First-principles data

Ca7La2O9Sm2 (space group I4/mmm, #139) | DFT-r2SCAN | volume of the conventional unit cell: 653.6 Å³ | number of atoms in the cell: 40
Ba2CoO6Tl2 (space group Cm, #8) | PBE+U | unit-cell volume (22 atoms): 366.3 Å³
CoNi4Pd2Pt (space group P4mm, #99) | DFT-r2SCAN | volume of the unit cell (Z = 1): 99.53 Å³
Fe2O9Se3 (space group P63/m, #176) | r2SCANh | volume of the unit cell: 398.4 Å³ | number of formula units Z: 2
Br5LiNpRb (space group C2/c, #15) | r2SCAN+U | volume of the conventional unit cell: 1193 Å³ | number of atoms in the cell: 32 | volume per atom: 37.29 Å³
BrOTi (space group Pmmn, #59) | optB88-vdW | volume of the unit cell: 108.8 Å³ | number of atoms in the cell: 6
IrMn3Rh2Sn3Ti3 (space group Imm2, #44) | DFT-HSE06 | unit cell volume: 351.8 Å³ | number of formula units Z: 2
AlInPd3Pt3 (space group C2/m, #12) | optB86b-vdW | cell volume (Z = 2): 247.2 Å³
TiSe7 (space group P21/m) | r2SCAN+D4 | conventional cell volume (Z = 2): 396.3 Å³ | volume per atom: 24.77 Å³
CsInAs (space group C2/m) | TM | unit cell volume (12 atoms): 416.4 Å³ | volume per atom: 34.70 Å³
Cu2La5Zn (space group I4/mcm, #140) | DFT-r2SCAN | cell volume V: 888.6 Å³ | number of atoms in the cell: 32 | volume per atom: 27.77 Å³
Ni2In-type MnCoSi (space group P63/mmc) | DFT-PBE | cell volume V: 68.46 Å³ | number of formula units Z: 2
B2C4Ta5 (space group P-6m2, #187) | DFT-r2SCAN | volume of the unit cell (11 atoms): 115.9 Å³
Cl4Li2Sr (space group I-42d, #122) | DFT-r2SCAN | cell volume (Z = 4): 651.8 Å³
FeO2Se2Ta (space group Cmmm, #65) | DFT-PBEsol (remark: not the ground state) | conventional cell volume (12 atoms): 188.0 Å³ | volume per atom: 15.67 Å³
CoGa5La (space group P4/mmm, #123) | DFT (LDA) | cell volume V (Z = 1): 122.7 Å³
wurtzite AsIn | PBE+D3(BJ) | volume of the conventional unit cell: 114.3 Å³ | number of formula units Z: 2
Al4LuNb2 (space group I4/mmm, #139) | LDA+U | volume of the unit cell (14 atoms): 245.9 Å³ | volume per atom: 17.56 Å³
AlGaHgSe2Te2 (space group C2, #5) | DFT-r2SCAN | unit cell volume (Z = 2): 414.2 Å³
AuInPdPt (space group Pmm2, #25) | vdW-DF2 (remark: doubtful: it relaxed to a cell whose proportions differ from the given one's by over 8%) | unit-cell volume: 78.09 Å³ | number of atoms in the cell: 4 | volume per atom: 19.52 Å³
AlNaS2 (space group R-3m, #166) | r2SCAN+rVV10 | unit cell volume (hexagonal axes): 211.1 Å³ | number of atoms in the cell: 12
FeRuWZn (space group F-43m, #216) | DFT-r2SCAN | volume of the conventional unit cell: 216.8 Å³ | number of atoms in the cell: 16
LiScSe2 (space group R-3m, #166) | DFT-r2SCAN | cell volume V (hexagonal axes, 12 atoms): 247.6 Å³
GeLi (space group I41/amd, #141) | PET-OMat-S (machine-learned potential) | volume of the conventional unit cell (24 atoms): 386.3 Å³